| Crystal | Space group | Theory | Remark | Bulk elastic modulus [GPa] | measured |
|---|---|---|---|---|---|
| SrCu3O4 | P4/mmm | r²SCAN+rVV10 | - | 104 | - |
| TiMo3 | Cmmm | GGA-PBEsol | - | 230 | - |
| anatase TiO2 | I41/amd | GGA-PBEsol | - | 190 | bulk modulus 179 GPa (anatase) |
| Pb4Se3S | Pm-3m | GGA-PBEsol | - | 55 | - |
| B2 MgAg | Pm-3m | PET-OMAD-S (machine-learned potential) | - | 67 | bulk modulus 66 GPa |
| Ge5HfN8 | I-4 | PET-MAD-S 1.6 (machine-learned potential) | doubtful: the cell is unstable against strain in DFT | 187 | - |
| hcp Cd | P63/mmc | PET-OMat-S (machine-learned potential) | - | 41 | bulk modulus 47.7 GPa |
| HfNb3C4 | Pm-3m | PET-OMAD-S (machine-learned potential) | - | 264 | - |